Calculated properties

compound, space group, method, result
C16H12Cl4CuN2O5, #2, r²SCAN+rVV10, unit cell volume (80 atoms) 894.4 Å³
LiNb3, #123, PBEsol, volume of the unit cell (20 atoms) 356.6 Å³
Au2Ni3AgIn2, #21, HSE06, cell volume 247.8 Å³; number of formula units Z 2
BaMg2F6, #123, r²SCAN, volume of the conventional unit cell (9 atoms) 129.8 Å³